Computed values

1. Ba2MgPtO6 in Fm-3m: r²SCAN (remark: metallic, and in good metals electrons carry most of the heat) Pugh's ductility index (B/G) 1.73, longitudinal wave velocity 5.62 km s⁻¹, transverse wave speed c_T 3.21 km s⁻¹, average sound velocity 3.57 km s⁻¹, characteristic Debye temperature Θ 449 K, amorphous limit of the lattice thermal conductivity 1.2 W/m-K
2. tychite (Na6Mg2(CO3)4(SO4)): r²SCAN Pugh's ductility index (B/G) 1.66, longitudinal wave velocity 6.61 km s⁻¹, transverse wave speed c_T 3.82 km s⁻¹, average sound velocity 4.24 km s⁻¹, characteristic Debye temperature Θ 560 K, amorphous limit of the lattice thermal conductivity 1.6 W/m-K
3. Y2ZnRhO6 in P21/c: r²SCAN Pugh's ductility index (B/G) 2.69, longitudinal wave velocity 6.55 km s⁻¹, transverse wave speed c_T 3.26 km s⁻¹, average sound velocity 3.66 km s⁻¹, characteristic Debye temperature Θ 484 K, amorphous limit of the lattice thermal conductivity 1.4 W/m-K
4. K2Al2O3F2 in C2/m: r²SCAN Pugh's ductility index (B/G) 1.92, longitudinal wave velocity 5.47 km s⁻¹, transverse wave speed c_T 3.03 km s⁻¹, average sound velocity 3.38 km s⁻¹, characteristic Debye temperature Θ 403 K, amorphous limit of the lattice thermal conductivity 1.0 W/m-K
5. Sc5Ge2Bi in I4/mcm: r²SCAN (remark: metallic, and in good metals electrons carry most of the heat) Pugh's ductility index (B/G) 1.65, longitudinal wave velocity 5.00 km s⁻¹, transverse wave speed c_T 2.89 km s⁻¹, average sound velocity 3.21 km s⁻¹, characteristic Debye temperature Θ 343 K, amorphous limit of the lattice thermal conductivity 0.77 W/m-K
6. BaMn2FeSi2O9 in C2: r²SCAN+U Pugh's ductility index (B/G) 2.40, longitudinal wave velocity 6.27 km s⁻¹, transverse wave speed c_T 3.25 km s⁻¹, average sound velocity 3.63 km s⁻¹, characteristic Debye temperature Θ 465 K, amorphous limit of the lattice thermal conductivity 1.3 W/m-K
7. V2O5 in Pnma: r²SCAN+rVV10 Pugh's ductility index (B/G) 2.36, longitudinal wave velocity 3.68 km s⁻¹, transverse wave speed c_T 1.91 km s⁻¹, average sound velocity 2.14 km s⁻¹, characteristic Debye temperature Θ 262 K, amorphous limit of the lattice thermal conductivity 0.71 W/m-K
8. Ag2HgGeTe4 in I-42m: r²SCAN+rVV10 Pugh's ductility index (B/G) 3.47, longitudinal wave velocity 3.10 km s⁻¹, transverse wave speed c_T 1.42 km s⁻¹, average sound velocity 1.60 km s⁻¹, characteristic Debye temperature Θ 150 K, amorphous limit of the lattice thermal conductivity 0.33 W/m-K
9. Hf2Se3 in P21/m: r²SCAN (remark: metallic, and in good metals electrons carry most of the heat) Pugh's ductility index (B/G) 1.66, longitudinal wave velocity 3.59 km s⁻¹, transverse wave speed c_T 2.07 km s⁻¹, average sound velocity 2.30 km s⁻¹, characteristic Debye temperature Θ 240 K, amorphous limit of the lattice thermal conductivity 0.53 W/m-K
10. PZT 75/25 (Pb4Zr3TiO12) in P1: r²SCAN Pugh's ductility index (B/G) 2.38, longitudinal wave velocity 4.11 km s⁻¹, transverse wave speed c_T 2.13 km s⁻¹, average sound velocity 2.39 km s⁻¹, characteristic Debye temperature Θ 294 K, amorphous limit of the lattice thermal conductivity 0.80 W/m-K
11. Rb2Pt3USe6 in Fmmm: r²SCAN+rVV10 Pugh's ductility index (B/G) 2.41, longitudinal wave velocity 2.42 km s⁻¹, transverse wave speed c_T 1.25 km s⁻¹, average sound velocity 1.40 km s⁻¹, characteristic Debye temperature Θ 139 K, amorphous limit of the lattice thermal conductivity 0.30 W/m-K
12. Na2NiFeF7 weberite: r²SCAN+U Pugh's ductility index (B/G) 1.83, longitudinal wave velocity 5.68 km s⁻¹, transverse wave speed c_T 3.19 km s⁻¹, average sound velocity 3.55 km s⁻¹, characteristic Debye temperature Θ 456 K, amorphous limit of the lattice thermal conductivity 1.2 W/m-K